Simulation summary

Task: estimate the MACE-MPA-0 (machine-learned potential) result for Sn5SSe2Te2 (space group I4mm, no. 107).
Answer: unit cell volume (20 atoms) 594.4 Å³

Q: What does DFT (PBEsol) give for NaLa6Pb (space group P4/mmm, no. 123)?
A: The unit cell volume (Z = 1) is 259.6 Å³.

Task: estimate the DFT (PBEsol) result for CaAuCuSi2 (space group I-4m2, no. 119).
Answer: unit cell volume 171.2 Å³, number of atoms in the cell 10 and volume per atom 17.12 Å³

Task: estimate the PET-OMAD-S+D3(BJ) (machine-learned potential) result for Sn5S7Se3 (space group Cm, no. 8).
Answer: unit cell volume 655.9 Å³ and number of formula units Z 2

Task: estimate the r2SCAN meta-GGA result for Hf2RhIn8 (space group P4/mmm, no. 123).
Answer: unit cell volume 239.5 Å³ and number of atoms in the cell 11

Task: estimate the MACE-MPA-0+D3(BJ) (machine-learned potential) result for cubic BaSnO3 (space group Pm-3m, no. 221).
Answer: unit cell volume (Z = 1) 71.86 Å³

Task: estimate the r²SCAN+U result for RbCr2F6 (space group P4mm, no. 99).
Answer: unit cell volume (Z = 1) 136.9 Å³

Task: estimate the r2SCAN meta-GGA result for UAl3Si (space group Cmmm, no. 65).
Answer: unit cell volume (20 atoms) 360.2 Å³

Task: estimate the r²SCAN+D3(BJ)-ATM result for Mg2CdTe3 (space group Cmc2_1, no. 36).
Answer: unit cell volume (Z = 4) 810.8 Å³

Task: estimate the r²SCAN+rVV10 result for Cs2NaAcI6 (space group Pmc21).
Answer: unit cell volume (20 atoms) 912.4 Å³

Task: estimate the r²SCAN+rVV10 result for C13H20O4 (space group C2, no. 5).
Answer: unit cell volume 1240 Å³, number of formula units Z 4 and volume per atom 8.380 Å³

Q: What does DFT (PBEsol) give for SnSiO4 (space group P-3m1, no. 164)?
A: The unit cell volume is 270.6 Å³ and the number of formula units Z is 2.

Q: What does r2SCAN meta-GGA give for Y5Ir2O12 (space group C2/m, no. 12)?
A: The unit cell volume is 503.1 Å³, the number of atoms in the cell is 38 and the volume per atom is 13.24 Å³.

Task: estimate the HSE06 hybrid DFT result for NbCd2Ag (space group P4/mmm).
Answer: unit cell volume 75.30 Å³ and number of formula units Z 1

Q: What does rigid-ion Morse (force field) give for Sc2MgZnAl2O8 (space group Imm2, no. 44)?
A: The unit cell volume is 300.0 Å³, the number of formula units Z is 2 and the volume per atom is 10.72 Å³.

Task: estimate the DFT-LDA result for PbSrZr2O6 (space group Cmmm).
Answer: unit cell volume 271.1 Å³ and number of formula units Z 2

Q: What does DFT (PBEsol) give for La2PtVO6 (space group P4/mmm, no. 123)?
A: The unit cell volume is 123.6 Å³ and the number of formula units Z is 1.

Task: estimate the PET-OMat-S (machine-learned potential) result for HfSeTe (space group I212121).
Answer: unit cell volume 462.3 Å³ and number of formula units Z 4

Q: What does B3LYP give for Mg8SeTe7 (space group Pmm2)?
A: The unit cell volume (16 atoms) is 538.8 Å³ and the volume per atom is 33.67 Å³.

Q: What does PET-OMat-S (machine-learned potential) give for Nb2Mn3Au (space group P6_3/mmc, no. 194)?
A: The unit cell volume is 173.3 Å³, the number of formula units Z is 2 and the volume per atom is 14.44 Å³.

Task: estimate the r2SCAN meta-GGA result for Zr2CI2 (space group P-3m1, no. 164).
Answer: unit cell volume 118.8 Å³ and number of atoms in the cell 5

Task: estimate the r2SCAN meta-GGA result for ordered Ba0.5Sr0.5Sn3 (space group P-6m2, no. 187).
Answer: unit cell volume 248.4 Å³, number of atoms in the cell 8 and volume per atom 31.05 Å³

Task: estimate the r²SCAN+U result for Zn4FeScO7 (space group P6_3/mmc, no. 194).
Answer: unit cell volume 303.2 Å³, number of formula units Z 2 and volume per atom 11.66 Å³

Task: estimate the r2SCAN meta-GGA result for Sc11Ir4Ga9 (space group Cmmm, no. 65).
Answer: unit cell volume (Z = 2) 878.4 Å³